DFT results

When CuSbSe (No. 62) is calculated with r²SCAN, the sunlight absorbed by an opaque piece is 60 %, the daylight through a 10 nm film is 34 %, the width of hyperbolic range is 0.00 eV and the mean interband ε2 from 800 to 2500 nm is 9.0. When YCoZn$_4$ (No. 216) is calculated with r²SCAN, the sunlight absorbed by an opaque piece is 40 %, the daylight through a 10 nm film is 14 % and the mean interband ε2 from 800 to 2500 nm is 36.